Within HSE06, Au1 Mg3 Pt2 (P4/mmm) (biaxially strained by +0.75% in the (110) plane) (remark: without LO-TO splitting) is found to have an ω_max(Γ) of 313 cm⁻¹.

Within r2SCAN+rVV10, K2 La1 Pa1 Se4 (P2/m) is found to have an EFG tensor eigenvalue Vzz for La of 3.76 ×10²¹ V/m², a (Vxx − Vyy)/Vzz at the La site of 0.33, a La quadrupolar coupling magnitude of 18.7 MHz and a highest-frequency La NQR line of 3.97 MHz.

P2 S6 Ti1 (Fdd2) was studied in r2SCAN, where its % change in a per 1% change in cell volume equals 0.79, its axial strain εb (%) at a volume strain of 1% equals 0.09 and its linear strain along c (%) per 1% increase in volume equals 0.12.

Au2 Bi2 Ge1 (P-1) was studied in HSE06, where its computed SOC-corrected band gap equals 0.00 eV.

Within r2SCAN + spin-orbit coupling, positive charge carriers (holes) in Zr2TlC (zirconium thallium carbide) (P6_3/mmc) (remark: The undoped crystal's own electrons and holes change the coefficient by 10 μV/K or more up to 10²¹ per cm³ at 300 K, up to 10²¹ at 600 K and up to 10²¹ at 900 K, and the second set's often at heavier doping and lower temperature too. Those values hang on the overlap, and on giving electrons and holes the same relaxation time. r2SCAN can close a real gap. HSE06 gives these bands no gap) is found to have a maximum PF/τ at 300 K of 3.5 ×10¹⁰ W/(m K² s), a maximum PF/τ at 600 K of 7.9 ×10¹⁰ W/(m K² s) and a maximum PF/τ at 900 K of 11 ×10¹⁰ W/(m K² s).

Within PBEsol, Co4 Rh1 Ru1 (C2/m) is found to have a ⟨dNN⟩ (Rh site, 12-fold coordination) of 2.572 Å.

Within HSE06, V_Ag^{0} in a sheet of Ag1 B1 Se2 (32-site supercell) is found to have a computed largest energy gap near the Fermi level of 2.234 eV and a computed energy of the lowest unoccupied state relative to the highest occupied state of 0.000 eV.

Hf1 Li6 N6 Ti2 (P-3) was studied in r2SCAN shifted to the HSE06 gap, where its refractive index in the long-wavelength limit equals 2.63, its ε_inf equals 6.92, its refractive index n (λ = 589 nm) equals 2.84, its long-wavelength refractive-index anisotropy equals 0.425, its optical birefringence at 589 nm equals 0.566 and its Abbe number equals 9.3.

Within r2SCAN, Ag2TiF8 (P-3m1) is found to have a heat of formation of -2.31 eV per atom.

Br6 Fr2 Na1 Sb1 (Fm-3m) was studied in r2SCAN+rVV10, where its hull distance equals 10 meV/atom, its crystal density equals 4.94 g/cm^3 and its ΔHf (incl. SOC) equals -1.474 eV per atom.

A (102) slab of Be1 Fe1 Pt2 (P4/mmm) was studied in r2SCAN, where its surface energy per unit area equals 1.99 J m-2.

Within r2SCAN+rVV10, I12 Ru1 Tb7 (R-3) (remark: 4f levels left out) is found to have a N(EF) with SOC of 0.31 per eV per atom.